Simulation summary

| Crystal | Symmetry | System | Theory | Remark | Result | experiment |
|---|---|---|---|---|---|---|
| DyCoSn | Pnma | - | DFT (r2SCAN) | - | shear modulus 50 GPa; Young's modulus 124 GPa | - |
| NaPt₄Ge₂ | P4₂/mnm | - | DFT (r2SCAN) | - | formation energy -0.5 eV per atom | - |
| Cr₂ZrGeS₆ | Fdd2 | - | r2SCAN+rVV10 | - | largest atomic moment 2.76 μB; magnetisation 0.35 T; lead of parallel spins over the best other order 5 meV per magnetic atom | - |
| La3SbO3 | C2/m | at 300 K | DFT (r2SCAN) | - | frequency below which heat is carried (50%) 46 cm-1; frequency below which heat is carried (90%) 120 cm-1 | - |
| Rb₂AuCl | Cmcm | - | r2SCAN+rVV10 | - | energy above hull 17 meV/atom; cohesive energy 2.95 eV/atom; density 4.74 g/cm³; formation energy with spin-orbit coupling -1.232 eV/atom | - |
| MgY₃Ir₂RhZn₂ (010) surface | Amm2 | film thickness 12.3 Å | PET-MAD-S 1.6 (machine-learned potential) | - | surface energy 1.6 J/m² | - |
| Ag₂TeBr₆ | R3̄ | - | r2SCAN+rVV10 shifted to the HSE06 gap | - | onset of direct absorption at 1 per μm 2.94 eV; computed onset above band gap 0.08 eV; onset of direct absorption at 10 per μm 3.02 eV; direct absorption at 589 nm 0.00 per μm; efficiency of an ideal solar cell 0.5 μm thick by direct absorption 5.2 % | - |
| CaHg₂ (112̄0) surface | P6/mmm | film thickness 4.9 Å | hybrid DFT (HSE06) | - | computed band gap 0.0 eV | - |
| Sc₄BSb₂ | I4/mmm | biaxial ε∥ = -3%, (100) plane | rSCAN | - | density of states within about 0.2 eV of the Fermi level 0.617 states/eV per atom | - |
| Zn2Ti3O8 | P63mc | interstitial Ga | the study of a defect (r2SCAN, against HSE06's band edges, with one trapped carrier's self-interaction removed) | - | defect's formation energy in mid-gap, under the growth that favours it -2.85 eV; interstitial's formation energy in mid-gap, from its element -3.30 eV | - |
| MgGa₂Te₄ | I4̄ | - | r2SCAN+rVV10 | - | rms displacement along one axis at 298 K (Mg) 0.132 Å; rms displacement along one axis at 298 K (Ga) 0.120 Å; rms displacement along one axis at 298 K (Te) 0.118 Å | - |
| Hf₄InC₂P | P6̄m2 | - | DFT (r2SCAN) | - | plasma frequency 4.03 eV; rms Fermi velocity 5.30 ×10⁵ m/s; resistivity times mean free path 16.9 ×10⁻¹⁶ Ω m²; lowest plasma frequency 1.65 eV; highest plasma frequency 4.80 eV; resistivity times mean free path along best axis 12.1 ×10⁻¹⁶ Ω m² | - |
| monoclinic HfZrO₄ (001) [ferroelectric hafnia (100)] on Sr₄As₂O (001) | - | - | r2SCAN+rVV10 with HSE06 band edges | - | valence offset (film less substrate) -3.52 eV; conduction offset (film less substrate) 0.455 eV | - |
| calcium metaborate-I | - | temperature: 300 | Boltzmann equation in r2SCAN | - | mean lattice thermal conductivity at 300 K by the Boltzmann equation in r2SCAN 4.29 W/(m K); lattice thermal conductivity in r2SCAN at 300 K in the worst direction 2.12 W/(m K); ratio of the lattice thermal conductivity in r2SCAN at 300 K in the best direction to that in the worst 3.9; mean width of the phonons, as a share of their frequency, in r2SCAN at 300 K 3.7 %; share of the lattice thermal conductivity that is tunnelling between modes at 300 K by the Boltzmann equation in r2SCAN 11.05 % | - |
| RbTi₂(PO₄)₃ | R3̄c | - | DFT (r2SCAN) | - | bulk modulus 127 GPa | bulk modulus = 104 GPa (R-3c, single crystal, high-pressure single-crystal XRD) |
| CN | Pnnm | +2.4% (010) biaxial strain, out-of-plane dimension fixed | hybrid DFT (HSE06) | doubtful: the cell may not be fully relaxed | computed band gap 5.1 eV | - |